1. Cs2InAlF6 (Fm-3m): HSEsol unit cell volume 715.2 Å³, number of formula units Z 4
2. C11b Al2Fe: DFT (PBEsol) unit-cell volume 74.86 Å³, number of formula units Z 2
3. monoclinic ZnLiSO4F (C2/c): PBEsol+D3 (remark: doubtful: it relaxed to a cell whose proportions differ from the given one's by over 8%) volume of the conventional unit cell (Z = 4) 339.1 Å³
4. La4Zn2In (R-3m): r2SCAN meta-GGA unit cell volume (hexagonal axes) 626.1 Å³, number of formula units Z 3
5. orthorhombic SiC2O6 (C222): DFT (PBEsol) cell volume V 177.6 Å³, number of atoms in the cell 18
6. orthorhombic C7F9N (Fdd2): r2SCAN+D4 volume of the conventional unit cell 1688 Å³, number of atoms in the cell 136
7. 9R Li (R-3m): MEAM (force field) unit cell volume (hexagonal axes, 9 atoms) 191.3 Å³
8. triclinic Sn5Zn5MnSiSb3As9 (P1): r2SCANh volume of the conventional unit cell (Z = 1) 627.8 Å³
9. Tb3NiAl5 (P-62m): r2SCAN meta-GGA cell volume V 184.9 Å³, number of atoms in the cell 9, volume per atom 20.54 Å³
10. orthorhombic NiIrSi2 (Pmn2_1): optB88-vdW volume of the conventional unit cell 110.4 Å³, number of formula units Z 2
11. tetragonal GaCrV6 (I4/mmm): r2SCAN meta-GGA unit cell volume 208.6 Å³, number of formula units Z 2, volume per atom 13.04 Å³
12. hexagonal zirconium dialuminide (P6_222): r2SCAN+SOC cell volume (9 atoms) 173.8 Å³, volume per atom 19.32 Å³
13. Zr2Ir (I4/mcm): HSE06 hybrid DFT volume of the unit cell 243.5 Å³, number of formula units Z 4
14. Sr5Pt2 (C2/c): r2SCAN meta-GGA unit cell volume (28 atoms) 994.6 Å³, volume per atom 35.52 Å³
15. scheelite-type YVO4 (I41/a): HSE06 hybrid DFT unit-cell volume 281.9 Å³, number of formula units Z 4, volume per atom 11.75 Å³
16. InAl4P5 (I-4): SevenNet-l3i5 (machine-learned potential) unit cell volume 436.6 Å³, number of formula units Z 2